Calculated properties

[PBEsol] full-Heusler MnFe2Ge: volume of the conventional unit cell = 176.9 Å³, number of formula units Z = 4, volume per atom = 11.06 Å³